We ran r2SCAN meta-GGA on SrPd4Au8 (I4/mmm) and found that its colour CIELAB (L*) is 77, its colour CIELAB (a*) is 0.00, its colour CIELAB (b*) is 3 and its colour CIELAB (C*) is 3.
We ran r2SCAN meta-GGA on the ScSb/SiGe(110) interface and found that its interface energy is 0.11 J/m².
When LiSi2N3 (P31) is calculated with r2SCAN meta-GGA, the density is 3.02 g/cm³, the energy above competing phases is 13 meV/atom and the cohesive energy is 5.52 eV/atom.
We ran r2SCAN meta-GGA on BeCN2 (I-4m2) and found that its rms displacement at 298 K (Be, c) is 0.077 Å, its rms displacement at 298 K (Be, perpendicular to c) is 0.090 Å, its rms displacement at 298 K (C, c) is 0.071 Å, its rms displacement at 298 K (C, perpendicular to c) is 0.080 Å, its rms displacement at 298 K (N, c) is 0.071 Å and its rms displacement at 298 K (N, perpendicular to c) is 0.091 Å.
We ran r2SCAN meta-GGA on MgBe2P2 (P-3m1) and found that its electronic permittivity is 8.63, its ionic permittivity is 7.81, its refractive index is 2.94, its birefringence is 0.024, its reflectance below the gap is 0.242 and its electronic polarisability is 12.2 Å³ per formula unit.
When GaAl5As5Sb (P3m1) is calculated with GGA-PBEsol, the lowest optical phonon at the zone centre (negative if imaginary) is 39.07 cm⁻¹, the mean lattice thermal conductivity at 300 K is 25.73 W/(m K), the lattice thermal conductivity across the c axis at 300 K is 30.81 W/(m K) and the mean lattice thermal conductivity at 300 K with a single isotope of each element is 25.91 W/(m K).
We ran rSCAN on ZrTiLiIn (P4mm) (remark: doubtful: it includes the strain energy of another functional's geometry) and found that its formation energy is 0.02 eV/atom.
When NaBrF2 (P63/mmc) (uniaxial strain ∥ [0001]: -0.5%) is calculated with r2SCAN meta-GGA, the lowest optical phonon at the zone centre (negative if imaginary) is -43.62 cm⁻¹, the mean electronic relative permittivity is 2.363 and the long-wavelength refractive index (mean over directions) is 1.537.
We ran r2SCAN meta-GGA on a (100)-oriented NiRhSn4 surface (P4/mmm) (without spin polarization) and found that its surface energy is 0.81 J/m2.
We ran r2SCAN meta-GGA on ZrCuSiAs (P4/nmm) and found that its electron phonon coupling lambda is 0.18, its three lowest branches share of lambda is 8 %, its superconducting temperature is 0.00 K, its superconducting temperature anisotropic is 0.00 K, its Sommerfeld coefficient with phonon enhancement is 1.6 mJ/(K² mol of formula units) and its states of both spins at Fermi level is 0.15 per eV per atom.
When Ba2Ag5Al5 (Amm2) is calculated with r2SCAN meta-GGA, the plasma frequency is 2.71 eV, the rms Fermi velocity is 4.20 ×10⁵ m/s, the resistivity times mean free path is 30.4 ×10⁻¹⁶ Ω m², the lowest plasma frequency is 2.63 eV, the highest plasma frequency is 2.80 eV and the resistivity times mean free path along best axis is 28.8 ×10⁻¹⁶ Ω m².
We ran r²SCAN+rVV10 on C12H14CuN4O5 (C2) and found that its electrons per atom (filled shells, Cu 3d) is 9.3, its band centre from the valence band top (filled shells, Cu 3d) is -1.94 eV, its electrons per atom (filled shells, C 2p) is 2.6, its band centre from the valence band top (filled shells, C 2p) is -5.50 eV, its electrons per atom (filled shells, O 2p) is 4.8 and its band centre from the valence band top (filled shells, O 2p) is -4.21 eV.